Calculated properties

Within DFT (PBE), rock-salt sodium bromide is found to have a unit cell volume of 220.0 Å³ and a number of formula units Z of 4.
Within DFT (LDA), AlNi₄Sb (F4̄3m) is found to have a unit cell volume (24 atoms) of 296.9 Å³ and a volume per atom of 12.37 Å³.
Within r2SCAN+rVV10, Li2PbTeO6 (R-3) is found to have a unit cell volume (hexagonal axes, 60 atoms) of 705.0 Å³ and a volume per atom of 11.75 Å³.
Pb2SSe (P4/nmm) was studied in rev-vdW-DF2, where its unit cell volume equals 223.6 Å³ and its number of formula units Z equals 2.
Within DFT (r2SCAN), Mg₂MnVN₄ (Pmn2₁) is found to have a unit cell volume of 188.0 Å³ and a number of atoms in the cell of 16.
Ba₂PtO₄ (Pbam) was studied in hybrid DFT (HSE06), where its unit cell volume equals 224.2 Å³, its number of atoms in the cell equals 14 and its volume per atom equals 16.02 Å³.
Within MACE-MPA-0 (machine-learned potential), ordered NiGe₀.₂₅Si₀.₇₅ (Pm) is found to have a unit cell volume (8 atoms) of 99.75 Å³ and a volume per atom of 12.47 Å³.
Within rev-vdW-DF2, InSH (Pm) is found to have a unit cell volume (Z = 2) of 136.7 Å³.